Calculated properties

crystal; space group; system; method; result
CoGd2Ge2; C2/m, no. 12; -; r2SCAN; elastic constant (C46) 2.0 GPa
In2CuNaTe4; I-4, no. 82; (1 0 1) slab; r²SCAN+rVV10; surface energy 0.38 J/m2
Al3MnGe; P1, no. 1; -; r2SCAN; formation energy 0.00 eV/atom
NaMnCl3; R-3; at 300 K; r²SCAN+U; "lattice thermal conductivity within one 100 nm grain (a) 1.2 W/(m K); lattice thermal conductivity within one 100 nm grain (b) 1.2 W/(m K); lattice thermal conductivity within one 100 nm grain (c) 0.96 W/(m K)"
Li2FeSiO4; P21/c; -; r²SCAN+U; "elastic constant (C44) 50.3 GPa; elastic constant (C55) 51.9 GPa; elastic constant (C66) 44.0 GPa; elastic constant (C15) 26.3 GPa; elastic constant (C25) 10.0 GPa; elastic constant (C35) 26.2 GPa"
La2ZnP; Cmcm; -; r²SCAN+rVV10; "mean Bader basin volume (La) 25.4 Å³; mean Bader basin volume (Zn) 28.5 Å³; mean Bader basin volume (P) 32.8 Å³"
Al2FeHf6; P-62m, no. 189; -; r2SCAN; "states at the Fermi level per eV per atom of its element (Hf 5d) 0.94; states at the Fermi level per eV per atom of its element (Fe 3d) 0.67; states at the Fermi level per eV per atom of its element (Al 3p) 0.27"
Pb3S2Se; I4/mmm; at 1 GPa; SCAN+rVV10; volume 26.6 Å³/atom